r2SCAN predicts that Pd$_{2}$BaF$_{8}$ [C2/m] has a mean electron mass of 3.00 electron masses.

r2SCAN+rVV10 with HSE06 band edges gives F-43m CdS(110) on Pnnm InS(010) a valence offset (film less substrate) of -0.748 eV and a conduction offset (film less substrate) of -0.526 eV.

r2SCAN+rVV10 predicts that CHLiO$_{2}$ [C2/c] (remark: elastically unstable) has an elastic constant (C11) of 32.2 GPa, an elastic constant (C12) of 4.9 GPa, an elastic constant (C13) of 13.3 GPa, an elastic constant (C22) of 33.8 GPa, an elastic constant (C23) of 13.9 GPa and an elastic constant (C33) of 24.7 GPa.

r2SCAN+rVV10 gives SiSeS [Cmmm] (at T = 300 K) a median speed (heat carriers along the best direction) of 3.2 km/s and a median lifetime (heat carriers along the best direction) of 7.0 ps.